First-principles data

BaZn3O4 [P21, No. 4]
functional: r2SCAN
cell volume V (32 atoms): 448.6 Å³
volume per atom: 14.02 Å³

CrAu4 [I4/m, No. 87]
functional: PBEsol
conventional cell volume: 164.3 Å³
number of atoms in the cell: 10

In2Zr3Te6 [C2/m, No. 12]
functional: r²SCAN+rVV10
cell volume: 676.1 Å³
number of formula units Z: 2

La2ZnAs4 [P-4m2]
functional: PET-MAD-S 1.6 (machine-learned potential)
cell volume V: 166.8 Å³
number of formula units Z: 1
volume per atom: 23.83 Å³